According to DFT (LDA), InPd2Li (space group Fm-3m) has a volume of the unit cell of 235.7 Å³ and a number of atoms in the cell of 16. According to DFT-PBE, AlBiO3 (space group I4/mcm) has a conventional cell volume (Z = 4) of 220.5 Å³ and a volume per atom of 11.02 Å³.